Calculated properties

Task: estimate the r2SCAN+rVV10 and r2SCAN result for AgInSTe (I2₁2₁2₁).
Answer: Fröhlich α (electrons) 0.234, binding energy of the electron polaron 6.3 meV, e⁻ polaron eff. mass 0.10 mₑ, Fröhlich coupling constant α for holes 0.592, hole polaron binding energy 16 meV and hole polaron effective mass 0.91 mₑ